| formula | symmetry | functional | remark | magnetic moment [μB per formula unit] |
|---|---|---|---|---|
| Sc₁₆RhGa₆Al₉ | Fm-3m | DFT-r2SCAN | - | 0.00 |
| CdZnSn₂As₄ | I-4 | r2SCAN+rVV10 | - | 0.00 |
| RhBi₂ | P-1 | r2SCAN+rVV10 | - | 0.00 |
| KNaSe₃ | Cmc2₁ | r2SCAN+rVV10 | - | 0.00 |
| C₃Sb₄ | P-3m1 | r2SCAN+rVV10 | - | 0.00 |
| TiAuZn | P-62m | DFT-r2SCAN | - | 0.22 |
| CrZrO₃ | Pnma | DFT-r2SCAN | not the ground state | 4.0 |
| RaCo2F6 | Fm-3m | DFT-HSE06 | - | 0.00 |
| RbPuSiSe₄ | P-1 | r2SCAN+rVV10 | - | 5.00 |
| AuZr₇O₁₆ | P1 | DFT-r2SCAN | the magnetic order is undecided | 1.00 |
| TlCuPS₃ | P2₁/c | DFT-r2SCAN | - | 0.00 |
| AgGaSiS₄ | I-4 | HSEsol | - | 0.00 |